Ti5IrO12 (No. 109) by r2SCAN+U → ΔHf -2.88 eV per atom
Ag3PSe4 (No. 31), nitrogen incorporated on the selenium sublattice, site 2a at 0 0.81 0.07 by r2SCAN with HSE06 band edges (remark: further charges may be stable) → N_unpaired (q = 0) 1, N_unpaired (q = -1) 0.00
Cs2CoU3O12 (No. 166) by r2SCAN+U shifted to the HSE06 gap → calculated blueshift of the absorption onset from the bandgap 0.07 eV, absorption threshold for vertical transitions at α = 10 μm⁻¹ 2.66 eV, direct optical absorption coefficient α at λ = 589 nm 0.00 per μm, ideal solar conversion efficiency of a 0.5 micron thick PV cell without phonon-assisted absorption 14.9 %
NiVO4 (No. 15), temperature: 300 by Boltzmann equation in r2SCAN → mean relative phonon linewidth at room temperature (r2SCAN) 1.4 %, proportion of κL due to wave-like phonon tunnelling at room temperature (Boltzmann equation, r2SCAN) 2.96 %
Mn5Se8 (No. 164) by r2SCAN → per-atom electron population of the occupied Mn(3d) states 5.3, barycentre of the filled part of the Mn 3d band referenced to the Fermi energy -3.72 eV, per-atom electron population of the occupied Se(4p) states 4.7, barycentre of the filled part of the Se 4p band referenced to the Fermi energy -3.25 eV
Ca3ZnO (No. 221) by r2SCAN → total magnetic moment per atom 0.00 Bohr magnetons per atom
CsPaO3 (No. 221) by r2SCAN → r2SCAN high-frequency relative permittivity 4.59
Ca8PdSn2 (No. 12) by r2SCAN → worst-axis resistivity scaling figure of merit ρ0 × λ 84.2 ×10⁻¹⁶ Ω m²
La11CoNiSb10Te (No. 1), double counting: fixed, bands: r2scan, kelvin: 600 by r2SCAN+DMFT at 600 K with no U on the anions and a fixed double counting → magnetic-ion character at the poorer band edge in DMFT, set to 0 if gapless or if a wide band determines the gap 0.00 %
Pb2PdBr6 (No. 14) by r2SCAN+rVV10 → ΔHf -0.84 eV per atom
Pd8Ag (No. 139), +3.6% biaxial strain in the (001) plane by v2-sregTM → density of electronic states g(E) within roughly 0.2 eV on either side of the Fermi level 1.748 states/eV per atom
film of As (0001) on NiSi (011) by r2SCAN+rVV10 → work of separation W_sep 1.08 J m⁻², closest atomic contact across the interface 2.28 angstrom, interfacial contact potential -0.233 eV
h-BN, carbon incorporated on the nitrogen sublattice adjacent to a boron vacancy defect by HSE06 (remark: C_N–v_B(-3) may not be converged; C_N–v_B can rearrange into a lower defect) → total magnetization for charge state q = -3 1 μ_B
EuCu2Si2 (No. 139) by PET-OMat-S (machine-learned potential) → volume per atom 16.7 Å³ per atom
Zr2Cd (No. 194) by r2SCAN → density of electronic states g(E) within roughly 0.2 eV on either side of the Fermi level 1.465 states/eV per atom, polarization-averaged intraband plasma energy 3.354 eV, Drude plasma frequency for light polarized in the basal plane 2.922 eV, ωp ∥ c 4.084 eV, bulk resistivity × MFP, directional mean 11.96 10⁻¹⁶ Ω m², resistivity–mean free path product in the basal plane 15.16 10⁻¹⁶ Ω m²
KAlTi2O6 (C2/c) by r2SCAN → hole effective mass perpendicular to the bc plane 2.2 m_0, m*h,b 6.3 m_0, hole effective mass along c 7.4 m_0